* Ba2 Bi1 Ni1 O6 [I4/mmm, tetragonal]: DFT (PBEsol) unit cell volume (Z = 2) 269.6 Å³
* Co2Ni3 [I4/mmm]: r2SCAN meta-GGA conventional cell volume (Z = 2) 105.9 Å³
* Co1 P2 Ru1 [P21/m, monoclinic]: DFT (PBEsol) cell volume (Z = 2) 98.92 Å³
* B1 Ge1 Li1 O4 [I-4, tetragonal]: HSE06 hybrid DFT unit-cell volume 140.0 Å³, number of atoms in the cell 14
* Ge1 O4 Sr2 [I4/mmm, tetragonal]: HSE06 hybrid DFT volume of the conventional unit cell (Z = 2) 181.6 Å³
* Cd1 Ni5 [Cmmm, orthorhombic]: SevenNet-0 (machine-learned potential) unit cell volume 147.1 Å³, number of formula units Z 2
* SrGeO3 [P212121]: r2SCAN meta-GGA cell volume V 299.8 Å³, number of formula units Z 4
* Si3 Sn1 [Pmm2, orthorhombic]: DFT (PBEsol) unit cell volume 185.0 Å³, number of formula units Z 2
* As2 Ga4 P1 Sb1 [R3m, rhombohedral]: DFT (PBEsol) unit cell volume (hexagonal axes, 24 atoms) 562.2 Å³
* Li2In2SiS6 [Cc]: r2SCAN+D3 cell volume V 953.5 Å³, number of formula units Z 4
* Cd1 Cl1 Tl1 [P4/nmm, tetragonal]: HSE06 hybrid DFT unit cell volume (Z = 2) 188.8 Å³
* Ga2AlPAs2 [Imm2]: PET-OMat-S (machine-learned potential) conventional cell volume 272.7 Å³, number of atoms in the cell 12, volume per atom 22.73 Å³